zirconium vanadium nitride ZrVN₂ in R3̄m
functional: PET-OMAD-S (machine-learned potential)
enthalpy of formation: -1.5 eV per atom

cesium silver phosphide Cs₃Ag₃P₂ in Cmcm
functional: DFT (r2SCAN)
enthalpy of formation: -0.4 eV per atom

K2CaHg in Pbcm
functional: r2SCAN+rVV10
enthalpy of formation: -0.2 eV per atom

Pd₃P₂S₈ in P3̄m1
functional: r2SCAN+rVV10
enthalpy of formation: -0.4 eV per atom

Sr₃B₂N₄ in Pm3̄m
functional: DFT (r2SCAN)
enthalpy of formation: -1.3 eV per atom

CoIr₂Al₃ intermetallic in P3̄m1
functional: DFT-LDA
enthalpy of formation: -0.8 eV per atom

strontium cobalt rhenium oxide Sr₄CoRe₂O₁₂ in R3̄m
functional: r2SCAN+U
enthalpy of formation: -2.6 eV per atom

IBrCl2 in C2/m
functional: r2SCAN+D4
enthalpy of formation: -0.2 eV per atom

RuCuGa2 in P4/mmm
functional: DFT (r2SCAN)
enthalpy of formation: -0.2 eV per atom

Ta3SI7 in P-3m1
functional: r2SCAN+rVV10
enthalpy of formation: -0.6 eV per atom

NaSbO₂ in C2/c
functional: hybrid DFT (HSE06)
enthalpy of formation: -1.5 eV per atom

Sr4Hg5O8I2 in C2/m
functional: DFT (r2SCAN)
enthalpy of formation: -1.6 eV per atom